Calculated properties

MnPd3O6 (Cmmm) was studied in PBEsol+U, where its ε(0) equals 22.9.
Cd3BeSSe3 (P3m1) was studied in DFT (PBEsol) (remark: doubtful), where its ε(0) equals 12.5.